Formula	Symmetry	System	Theory	Remark	Result
RbMo₃F₆	C2/m, no. 12	-	r²SCAN+U	-	heat of formation -2.1 eV atom⁻¹
RbB2F7	P1	-	DFT-r2SCAN	without LO-TO splitting	highest-frequency Γ mode without LO–TO splitting 1254 cm⁻¹
PbFeSb₂Te₅	P4₂/m, no. 84	-	r²SCAN+rVV10	-	heat of formation -0.1 eV atom⁻¹
Co₄FePt₃	I4/mmm, no. 139	+2% biaxial strain in the (001) plane	DFT-PBEsol	-	a-axis length 5.354 Å; lattice constant c 7.064 Å; mass density 14.38 g/cm3; mean NN distance 2.589 Å; minimum first-shell coordination distance d_min of Fe 2.589 Å; first-shell Fe bond distance (max.) 2.677 Å